Calculated properties

Y2Fe3Co4C3 [P6/mmm]; PBE; cell volume V 271.9 Å³; number of formula units Z 2
Sr2MgIn3Ga4 [P-4m2]; r2SCAN; cell volume V (10 atoms) 245.6 Å³
Ba1 S3 Y2 [P3̄m1, #164]; SevenNet-l3i5 (machine-learned potential); cell volume V (Z = 1) 146.3 Å³
Ba2 Ge2 Mg1 Zn1 [P4̄m2, #115]; HSE12+SOC; cell volume V 165.9 Å³; number of formula units Z 1
CoPt [Pm-3m]; PBEsol; cell volume V 26.20 Å³; number of atoms in the cell 2
P1 Sc1 Ti1 [P4/nmm, #129]; MACE-MPA-0 (machine-learned potential); cell volume V 98.64 Å³; number of formula units Z 2
F8 K2 Mn3 [C2/m, #12]; r²SCAN+U; cell volume V 430.6 Å³; number of atoms in the cell 26
zinc-blende BP [F-43m]; optPBE-vdW; cell volume V (Z = 4) 95.06 Å³
Cr2Si5O12 [P-1]; r²SCAN+U; cell volume V 506.2 Å³; number of formula units Z 2
Br5 In2 K3 [I4/mmm, #139]; PBEsol; cell volume V 694.7 Å³; number of formula units Z 2
Sr7CuIr16O48 [C2]; r2SCAN; cell volume V 2003 Å³; number of formula units Z 2
Ba2 Ni1 O6 Pd1 [R3, #146]; HSE06; cell volume V (hexagonal axes) 435.8 Å³; number of formula units Z 3
Ba2 Cr1 H1 O3 [Immm, #71]; r2SCAN; cell volume V 205.5 Å³; number of formula units Z 2; volume per atom 14.68 Å³
Hf1 O8 V2 W1 [Pmmm, #47]; LDA; cell volume V 127.5 Å³; number of atoms in the cell 12
Ba1 O2 Zn1 [Pna2₁, #33]; PBEsol; cell volume V 268.0 Å³; number of atoms in the cell 16; volume per atom 16.75 Å³
C32H22CuN8O4S4 [P1]; PET-OMat-S+D3(BJ) (machine-learned potential); cell volume V (Z = 1) 786.2 Å³
Ca2Pd2In [C2/c]; BEEF-vdW; cell volume V (20 atoms) 482.5 Å³
Na3VF6 [P21/c]; r²SCAN+U; cell volume V 246.6 Å³; number of formula units Z 2
Cu2 Mo1 Rh2 W1 [Imm2, #44]; PET-OMat-S (machine-learned potential); cell volume V 167.1 Å³; number of formula units Z 2
Ga1 Se1 Te1 Tl1 [Fmmm, #69]; PET-OMAD-S (machine-learned potential); cell volume V (Z = 8) 883.0 Å³
NbCrCo [Imma]; HSE06; cell volume V (Z = 4) 153.9 Å³
Fe6Co4NiPd [C2/m]; EAM (force field) (remark: doubtful: it relaxed to a cell whose proportions differ from the given one's by over 8%); cell volume V 280.6 Å³; number of atoms in the cell 24; volume per atom 11.69 Å³
Co2C [Pnnm]; r2SCAN; cell volume V (6 atoms) 53.25 Å³
ZnTlAlSe3Te [P1]; PBEsol; cell volume V 188.7 Å³; number of formula units Z 1; volume per atom 26.95 Å³
Ba4 Cl1 Se3 [I4/mmm, #139]; r²SCAN+rVV10; cell volume V (Z = 2) 555.8 Å³; volume per atom 34.74 Å³
Ba4 Pb1 Se4 Te1 [I4/m, #87]; PET-OMAD-S (machine-learned potential); cell volume V (Z = 2) 704.6 Å³
cubic SnTe; SevenNet-l3i5 (machine-learned potential); cell volume V 263.7 Å³; number of formula units Z 4
Cr1 O3 Sc1 [R3̄, #148]; r²SCAN+rVV10; cell volume V (hexagonal axes) 317.7 Å³; number of atoms in the cell 30
Mo1 Ni2 [P6/mmm, #191]; PET-OMat-S (machine-learned potential); cell volume V (3 atoms) 36.86 Å³
Al3 Ir1 [P2/c, #13]; OFR2; cell volume V 114.8 Å³; number of atoms in the cell 8; volume per atom 14.35 Å³
AgReO4 [I41/a]; PBEsol; cell volume V (Z = 4) 322.9 Å³
Hf2 N2 V1 [C2/m, #12]; SevenNet-0 (machine-learned potential); cell volume V 254.5 Å³; number of atoms in the cell 20